Simulation summary

Crystal  Space group  Case  Functional  Remark  Result
Ca₂Ag₄F₉  C2/c  -  r2SCAN  -  field gradient Vzz (Ca) -1.57 ×10²¹ V/m²; field gradient's asymmetry (Ca) 0.73; quadrupole coupling size (Ca) 1.55 MHz; highest NQR line (Ca) 0.314 MHz
TaWTeSe₃  Pm  -  r²SCAN+rVV10  -  net magnetic moment 0.00 μB per atom
ZrZnSb₂  P4/mmm  -  r2SCAN  -  resistivity times mean free path along worst axis 18.5 ×10⁻¹⁶ Ω m²
Mg₃PtAu  Fmmm  -  r2SCAN  -  plasma frequency 5.74 eV; rms Fermi velocity 8.19 ×10⁵ m/s; resistivity times mean free path 13.1 ×10⁻¹⁶ Ω m²; lowest plasma frequency 5.47 eV; highest plasma frequency 5.98 eV; resistivity times mean free path along best axis 12.2 ×10⁻¹⁶ Ω m²
K₃BP₂  C2/c  (110) slab, 18.5-Å-thick slab  r²SCAN+D3(BJ)  -  surface electron affinity 1.10 eV
K₅Pb₂F₁₃  C2/m  -  r2SCAN  -  energy above hull 1 meV/atom; cohesive energy 3.73 eV/atom; density 4.07 g/cm³; formation energy with spin-orbit coupling -2.636 eV/atom
Ba₂CaS₃  P3̄m1  -  r²SCAN+rVV10  -  electron mass (in the ab plane) 0.44 m_e; electron mass (along c) 0.45 m_e
Sc₅Zr₅Ga₆  Amm2  -  r2SCAN  -  volume 20.4 Å³ per atom
Hf₂SnGeO₈  I4̄m2  -  HSE06  -  formation energy -2.60 eV per atom
Cs3RbCr2Br9  P-3m1  -  r²SCAN+U+rVV10  -  net magnetic moment 0.47 μB per atom
CuAu-I ordered InGaAs2  P-4m2  holes  HSE06 + spin-orbit coupling  -  highest power factor over relaxation time (300 K) 6.2 ×10¹⁰ W/(m K² s); highest power factor over relaxation time (600 K) 24 ×10¹⁰ W/(m K² s); highest power factor over relaxation time (900 K) 50 ×10¹⁰ W/(m K² s)
WNbAs₂P₂  Cm  -  LDA  doubtful: it includes the strain energy of another functional's geometry  formation energy -0.46 eV per atom
cubic LaRu₂(111) on a rhombohedral MoS₂(0001) substrate  -  -  r²SCAN+rVV10 with HSE06 band edges  this method failed a lab check: a barrier's change between two metals on one substrate  electron barrier 0.38 eV; hole barrier 1.03 eV
Cs₂Cu₂TiSe₄  P4₂/mcm  -  r²SCAN+rVV10  -  elastic constant (C11) 68.7 GPa; elastic constant (C12) 16.1 GPa; elastic constant (C13) 23.1 GPa; elastic constant (C33) 50.1 GPa; elastic constant (C44) 22.7 GPa; elastic constant (C66) 21.1 GPa
TlIrO₃  R3̄  193Ir Mössbauer spectrum  r²SCAN+rVV10  -  isomer shift against Ir metal (Ir) -0.24 mm/s
YScInN₃  Imm2  -  PBEsol  -  longest distance from Sc to its first shell of neighbours 2.347 Å
AcRhH₆  R3̄m  -  r2SCAN  -  formation energy -0.57 eV per atom
SnCdSe₂  P3m1  -  HSE06  -  computed smallest direct gap 0.669 eV
C2H5LiS  P21/c  -  r²SCAN+rVV10  -  field gradient Vzz (Li) 0.137 ×10²¹ V/m²; field gradient's asymmetry (Li) 0.17; quadrupole coupling size (Li) 0.133 MHz; highest NQR line (Li) 0.067 MHz; field gradient Vzz (S) -22.7 ×10²¹ V/m²; field gradient's asymmetry (S) 0.86
ordered Mg₀.₂₅Zn₀.₇₅Se  P4̄3m  electrons  r²SCAN + spin-orbit coupling  -  highest power factor over relaxation time (300 K) 1.5 ×10¹⁰ W/(m K² s); highest power factor over relaxation time (600 K) 4.2 ×10¹⁰ W/(m K² s); highest power factor over relaxation time (900 K) 7.6 ×10¹⁰ W/(m K² s)
AgHgPO₄  Fdd2  -  r2SCAN  -  energy above hull 9 meV/atom; cohesive energy 3.99 eV/atom; density 6.99 g/cm³; formation energy with spin-orbit coupling -1.405 eV/atom
Ba3Sr3As4P2  P-62m  -  r²SCAN + spin-orbit coupling  The undoped crystal's own electrons and holes change the coefficient by 10 μV/K or more up to 10¹⁸ per cm³ at 600 K and up to 10¹⁹ at 900 K, and the second set's often at heavier doping and lower temperature too. Those values, of which some even have their sign reversed, hang on the gap, and on giving electrons and holes the same relaxation time. r2SCAN usually makes a gap too narrow. HSE06 gives these bands a gap of 0.87 eV  undoped Seebeck coefficient with scattering by density of states (300 K) -605 μV/K; undoped Seebeck coefficient with scattering by density of states (600 K) -370 μV/K; undoped Seebeck coefficient with scattering by density of states (900 K) -293 μV/K
FeAu2F8  P21/c  -  r²SCAN+U  -  states at Fermi level with spin-orbit coupling 0.29 per eV per atom
YTa₂Ni₂  I4/mmm  -  PBEsol  without LO-TO splitting  highest zone-center phonon frequency 264 cm⁻¹